[r2SCAN+rVV10] LaRuF7 [P21/c] (remark: the magnetic order is undecided): max. atomic moment = 1.05 μ_B, μ_0M_s = 0.00 T, ferromagnetic stabilization energy relative to the lowest competing magnetic order = 0.0 meV per magnetic atom
[DFT-PBEsol] tetragonal Ba122 [No. 139]: max. atomic moment = 1.12 μ_B, μ_0M_s = 0.00 T, modulus of the electron spin polarization P(E_F) = 0.00 %, ferromagnetic stabilization energy relative to the lowest competing magnetic order = -12 meV per magnetic atom [lab value: ordered moment 0.87 μB (for Fe)]